{"compound": "MgZnPtO₄", "space_group": "Imma, No. 74", "system": "(001) face, terminated by Pt₂O₄ over Zn, from the bulk band edges", "method": "hybrid DFT (HSE06)", "conduction band minimum below the vacuum level [eV]": 4.07}
{"compound": "Zn₂(BO₃)(OH)", "space_group": "P2₁, No. 4", "system": "(001) face, terminated by H over O, from the bulk band edges", "method": "hybrid DFT (HSE06)", "conduction band minimum below the vacuum level [eV]": 3.00}